| formula | symmetry | system | functional | result | lab value |
|---|---|---|---|---|---|
| ZrTi3Sb2P2 | P3m1 | - | r2SCAN | density of states at the Fermi level with spin-orbit coupling 0.32 per eV per atom | - |
| CoPdNi2 | P-6m2 | - | PBEsol | volume 11.7 Å³/atom | - |
| Ba2La2Bi2P | I4/mmm | - | r2SCAN+rVV10 | mean net atomic charge of Ba from Bader analysis 1.28 e; mean net atomic charge of La from Bader analysis 1.46 e; mean net atomic charge of Bi from Bader analysis -1.82 e; mean net atomic charge of P from Bader analysis -1.84 e | - |
| Hf-Cu-Ag compound HfCu₄Ag | F-43m, No. 216 | - | r2SCAN | plasma frequency 4.47 eV; root-mean-square Fermi velocity 4.26 ×10⁵ m/s; bulk resistivity × electron mean free path 11.1 ×10⁻¹⁶ Ω m² | - |
| triclinic TlSbS₂ | - | geometry: r2SCAN-rVV10 | an optimally tuned hybrid with spin-orbit coupling | calculated E_g^dir 1.90 eV | smallest direct gap 1.69 eV (300 K, reflectivity) |
| Bi₄Ca₈H₂O | I4/mmm, No. 139 | - | r2SCAN+rVV10 shifted to the HSE06 gap | calculated absorption onset relative to the band gap 0.53 eV; E_onset (direct absorption, α = 10/μm) 2.35 eV; α_dir(589 nm) 6.6 per μm; limiting efficiency of a 0.5-micrometre-thick solar cell based on the direct absorption spectrum 18.7 % | - |
| corundum (Al₂O₃) | - | Zn_Al-Hᵢ pair | r2SCAN | metastable acceptor ionization energy (0/1−) 5.82 eV; metastable charge-state transition level (1−/2−) referenced to the VBM 4.55 eV | - |
| lithium hafnium sulfide Li₄HfS₄ | I-42m, No. 121 | - | PET-OMAD-S (machine-learned potential) | C44 6.01 GPa; Hill-averaged Poisson ratio 0.326; polycrystalline P-wave velocity 3.657 km/s; shear sound speed (polycrystalline) 1.856 km/s; θ_D from elastic constants 223.7 K | - |